First-principles data

* Br6 K1 Re1 (R-3): DFT (PBEsol) electronic density of states near the Fermi level (within about 0.2 eV) 0.530 states/eV per atom, spin polarisation near the Fermi level 99.75 %, maximum atom-resolved spin moment 1.446 μB
* Ba8 Ir1 Pt3 (R-3m): r2SCAN+rVV10 lightness (L*) 65, CIELAB a* (+ red, − green) -9, yellowness (b*) 10, C* value in CIELAB color space 14
* Br1 Cl2 Ho2 N1 (C2/m): r2SCAN+rVV10 volume 22.3 Å³ per atom
* 3R-YCuO2, H interstitial: r2SCAN with HSE06 band edges zero-phonon energy for hole capture at a centre of charge -1 2.28 eV, E_rel (h⁺ capture at q = -1) 0.48 eV, avg. phonon energy (h⁺ capture at q = -1) 64 meV, Huang–Rhys factor (lower bound) for hole capture in the -1 charge state 7.6, classical energy barrier for hole capture by multiphonon emission at charge -1 1.67 eV, vertical emission energy for radiative hole capture by the -1 state 1.80 eV